Task: estimate the r2SCAN+rVV10 result for AgNbO(SeO3)2 (Cmcm, No. 63).
Answer: me*[001] 0.64 m_0, electron effective mass along b 5.7 m_0 and electron effective mass me* along the a direction 7.8 m_0

Task: estimate the r2SCAN result for ordered CuIn0.5Al0.5Se2 (I-4, No. 82).
Answer: effective mass of electrons in the (001) plane 0.11 m_0 and me*[001] 0.13 m_0

Q: What does r2SCAN give for K2Ca6Si4O15 (P2/c, No. 13)?
A: The electron effective mass along a direction 23° from [100] is 0.47 m_0, the electron effective mass along b is 0.48 m_0 and the conduction-band effective mass along the [101] axis is 0.52 m_0.

Task: estimate the r2SCAN result for Rb3PbHg2F9 (P-3m1).
Answer: effective mass of electrons in the (001) plane 0.48 m_0 and me*[001] 0.34 m_0

Q: What does r2SCAN give for Y2ScSbO7 (Imma)?
A: The me*[001] is 0.57 m_0, the electron effective mass me* along the a direction is 0.59 m_0 and the electron effective mass along b is 0.62 m_0.

Q: What does r2SCAN+rVV10 give for RbNaPH (P3m1, No. 156)?
A: The effective mass of electrons in the (001) plane is 0.27 m_0 and the me*[001] is 0.56 m_0.

Task: estimate the r2SCAN+rVV10 result for C15H10N2OS (P-1, No. 2).
Answer: me* at 8° from [1−10] 13 m_0 and me* at 6° from [110] 31 m_0

Q: What does r2SCAN+rVV10 give for CsHgNpTe3 (Cmcm)?
A: The electron effective mass me* along the a direction is 0.22 m_0, the me*[001] is 0.38 m_0 and the electron effective mass along b is 0.82 m_0.

Task: estimate the r2SCAN+rVV10 result for C22H36F8I2N2O2 (P-1, No. 2).
Answer: electron effective mass along a direction 7° from [100] 24 m_0

Task: estimate the r2SCAN result for CsScSn2F8 (P-1, No. 2).
Answer: effective electron mass at 5° to the ab-plane normal 0.42 m_0, me* at 5° from [110] 1.3 m_0 and me* at 9° from [1−10] 1.6 m_0

Task: estimate the r2SCAN+rVV10 result for C3H5KN4O3S (P21/c).
Answer: me*[001] 4.3 m_0 and electron effective mass along b 11 m_0

Task: estimate the r2SCAN+rVV10 result for Cs2DyLuS4 (P-3m1, No. 164).
Answer: effective mass of electrons in the (001) plane 0.45 m_0 and me*[001] 0.58 m_0